Na2Li2Cu2Se3 in Immm / HSE06 / conventional cell volume (18 atoms): 333.5 Å³
Pt2NiPd2 in Cm / PET-OMat-S (machine-learned potential) / conventional cell volume: 146.0 Å³ / number of atoms in the cell: 10 / volume per atom: 14.60 Å³
Pr2TeF4 in R-3m / r2SCAN+rVV10 / conventional cell volume (hexagonal axes): 362.7 Å³ / number of formula units Z: 3 / volume per atom: 17.27 Å³
indium nitride in P4_2/mnm / mBEEF / conventional cell volume (Z = 4): 131.0 Å³ / volume per atom: 16.37 Å³
tin in P6_3/mmc / LDA / conventional cell volume (8 atoms): 269.0 Å³
Na6SiTe in P-6m2 / PET-OMat-S (machine-learned potential) / conventional cell volume (8 atoms): 234.1 Å³
Mg3Sc3Zn2Al in P-62m / HSE06 / conventional cell volume: 183.1 Å³ / number of atoms in the cell: 9 / volume per atom: 20.35 Å³
RbSrTiBr6 in Cc / r2SCAN+U+rVV10 / conventional cell volume: 1131 Å³ / number of atoms in the cell: 36